PET-MAD (a learned potential that was trained on r²SCAN), at its own relaxed structure and not DFT's run on stibnite Sb2S3 (space group Pnma) finished: formation energy per atom = -0.29 eV per atom [observed: formation enthalpy = -141.8 kJ/mol (298 K)]
Boltzmann transport at a constant relaxation time (r²SCAN's bands fitted to HSE06's, with spin-orbit coupling) run on β-lithium antimonide, temperature: 600, bands: hse06, doping: 21 finished: p-type Seebeck coefficient S (CRTA, p = 10²¹ cm⁻³, T = 600 K) = 75 μV/K, conductivity mass for p-type doping of 10²¹ cm⁻³ at 600 K = 0.52 mₑ, Fermi surface complexity factor at a hole concentration of 10²¹ cm⁻³ and 600 K = 3.9, p-type power factor maximised over carrier concentration at 600 K for a 10 fs scattering time = 33.7 μW/(cm K²), best-axis power factor S²σ at optimal hole doping at 600 K for a relaxation time of 10 fs = 33.7 μW/(cm K²), p-type PF_best/PF_worst at 600 K and the optimal doping for the best axis = 1.0
r²SCAN+U run on B5 Nd1 Ni1 O10 (space group P21/c) finished: spin splitting between the valence band edges = 0.15 eV, fully spin-polarised energy range at the bottom of the conduction band = 2.41 eV
r²SCAN run on NbNiZn (space group P-62m) finished: formation energy per atom = -0.22 eV per atom
r²SCAN+U run on F6 Ge1 Ni1 (space group P-31c), at 600 K finished: 3rd-order/2nd-order force ratio in percent for thermal displacements with classical statistics = 23, percentage contribution of four-phonon processes to the scattering of heat-carrying phonons = 14, percentage of lattice thermal conductivity from wave-like tunnelling = 13
r²SCAN with HSE06 band edges run on AgHg2GaS4 (space group I-42m), Ga vacancy, in the growth that favours it most (remark: further charges may be stable) finished: formation energy (charge -3, Fermi level at VBM) = 4.92 eV
r²SCAN with HSE06 band edges run on O8 Si1 Zr3 (space group I-42m), interstitial zirconium (Zr_i) (remark: further charges may be stable) finished: number of unpaired electrons (q = +5) = 1, number of unpaired electrons (q = +4) = 0.00, number of unpaired electrons (q = +2) = 0.00, number of unpaired electrons (q = +1) = 1, number of unpaired electrons (q = 0) = 0.00
a dielectric-dependent hybrid + SOC run on β-Al1.5In0.25Ga0.25O3/β-Al0.5In0.5GaO3 on β-Ga2O3(010) (remark: this method failed a lab check: barrier for holes) finished: ΔE_v (β-Al1.5In0.25Ga0.25O3 relative to β-Al0.5In0.5GaO3) = -0.402 eV
r²SCAN run on La2 Mg1 O1 Sc1 (space group P4/mmm) finished: D(E_F) = 0.99 per eV per atom
r²SCAN run on Ag1 Cl6 Hg1 Rh1 (space group P-31c) finished: average volume per atom = 23.4 Å³ per atom
r²SCAN+D3(BJ) run on 1T-Lu2CCl2 finished: average volume per atom = 20.2 Å³ per atom
r²SCAN run on Pt3Cu4 (space group R3), Co substituting for Cu (site 1 of 2), 1 in 16 finished: lattice parameter a = 7.018 Å, lattice parameter c = 6.567 Å, average of the 12 shortest interatomic distances from the doping site = 2.654 Å, relative change in volume per atom = 0.075 %